DFT results

At the DFT-HSE06 level, CaAgZnF6 (space group P4_2nm) shows an electronic dielectric constant of 2.52, a refraction index of 1.59, a Δn of 0.042, a R (below Eg) of 0.052 and an electronic polarizability αe of 10.0 Å³ per formula unit. According to DFT-r2SCAN, KYbS2 (space group R-3m) has a lightness in the CIE L*a*b* color space of 42, an a* of 2, a b* (CIELAB color) of -10 and a C* (CIELAB color) of 11. At the DFT-HSE06 level, antisite N on the B sublattice complexed with the H interstitial (N_B–H_i) in h-boron nitride (space group P6_3/mmc) (remark: shallow levels aren't counted) shows a most positive stable net charge of 1 e. At the optB88-vdW level, Pb3SnSeTe3 (space group P4/mmm) (ε_biax = +2% in the (001) plane) shows a lowest optical phonon frequency at Γ (imaginary shown as negative) of -66.13 cm-1. At the DFT-r2SCAN level, NiTi2S4 (space group Cm) shows an imaginary part of the dielectric constant due to interband transitions at 0.5 eV of 20, an imaginary part of the dielectric constant due to interband transitions at 0.75 eV of 22, an imaginary part of the dielectric constant due to interband transitions at 1 eV of 22, an imaginary part of the dielectric constant due to interband transitions at 1.25 eV of 17, an imaginary part of the dielectric constant due to interband transitions at 1.5 eV of 14 and an imaginary part of the dielectric constant due to interband transitions at 2 eV of 13. According to r²SCAN+rVV10, Cs2SrEuSb2 (space group P-4m2) has an energy above the convex hull of 2 meV per atom, an E_coh of 2.90 eV per atom, a calculated density of 4.48 g cm⁻³ and a formation energy per atom including spin-orbit coupling of -0.982 eV per atom. At the DFT-r2SCAN level, FePd2Pt (space group P4/mmm) shows an imaginary part of the dielectric constant due to interband transitions at 0.5 eV of 47, an imaginary part of the dielectric constant due to interband transitions at 0.75 eV of 45, an imaginary part of the dielectric constant due to interband transitions at 1 eV of 42, an imaginary part of the dielectric constant due to interband transitions at 1.25 eV of 43, an imaginary part of the dielectric constant due to interband transitions at 1.5 eV of 39 and an imaginary part of the dielectric constant due to interband transitions at 2 eV of 33. According to r²SCAN+U, CsTl2PuI6 (space group R3) has a ΔEf of -1.25 eV per atom. According to DFT-r2SCAN, HfNiSi (space group Pnma) has a Bader volume averaged over Hf sites of 13.3 Å³, a Bader volume averaged over Ni sites of 13.4 Å³ and a Bader volume averaged over Si sites of 16.5 Å³. According to r²SCAN+U+rVV10 and HSE06, Mn3VSe4 (space group P-43m) has a C11 of 41.5 GPa, a C12 of 16.9 GPa, a C13 of 20.2 GPa, a C33 of 49.8 GPa, a C44 of 12.6 GPa and a C14 of 0.7 GPa. At the r²SCAN+rVV10 level, Ba4OCl6 (space group P63mc) shows an upper-bound estimate of the polarization reversal barrier Eb of 63.9 meV per atom, a polar double-well depth (upper bound) of 63.9 meV per atom and an E_nonpolar − E_polar of 63.9 meV per atom. At the DFT-r2SCAN level, LaPt2CuAl (space group I-4m2) shows a bulk modulus B0 of 125 GPa. At the r²SCAN+U ΔSCF, scaled to measurement level, Y3InO6 (space group R-3) shows an estimated E_abs (Ce³⁺, lowest 4f→5d) of 3.20 eV. According to DFT-r2SCAN, LaZnAl3 (space group I4mm) has an imaginary part of the dielectric constant due to interband transitions at 3 eV of 20 and an imaginary part of the dielectric constant due to interband transitions at 5 eV of 8.0. According to r²SCAN+rVV10, N4I (space group Pna2_1) has a bandgap calculated with spin–orbit coupling (SOC) of 0.00 eV. According to r²SCAN+rVV10, Cs2SnBr2Cl2 (space group I4/mmm) has a hole effective mass in the ab plane of 0.15 mₑ. At the r²SCAN+rVV10 with HSE06 band edges level, a Si self-interstitial (Si_i) in GeSiS3 (space group P2_1/c) (in the growth regime where the defect forms most readily) shows a formation energy for EF in the middle of the band gap of 3.00 eV. At the DFT-r2SCAN level, KCrHfS4 (space group P2/m) shows a modulus of the Cr atomic spin moment with SO coupling of 2.78 μ_B. According to DFT-r2SCAN, HfNbFeSi2 (space group C2/m) has a ρλ along the worst axis of 38.0 ×10⁻¹⁶ Ω m². According to DFT-r2SCAN, CrRh8Pt2 (space group C2/m) has an electric field gradient (EFG) Vzz at chromium nuclei of -0.40 ×10²¹ V/m², a Cr quadrupolar asymmetry parameter ηQ of 0.41, a magnitude of CQ(Cr) of 1.44 MHz and a position of the highest-frequency peak in the chromium NQR spectrum of 0.740 MHz. According to DFT-HSE06, Fe2VS3 (space group P2_1/m) has a calculated electronic band gap of 0.89 eV. According to r²SCAN+U, Bi4CoFe3O12 (space group P1) has a mean atoms-in-molecules (AIM) charge on Bi of 1.94 e, a mean atoms-in-molecules (AIM) charge on Co of 1.65 e, a mean atoms-in-molecules (AIM) charge on Fe of 1.86 e and a mean atoms-in-molecules (AIM) charge on O of -1.25 e. According to r²SCAN+U, CuMn2CrO6 (space group P1) has a volume per atom of 9.9 Å3/atom. According to DFT-r2SCAN, K2PaNbO6 (space group P4mm) has a calculated electronic band gap of 3.41 eV.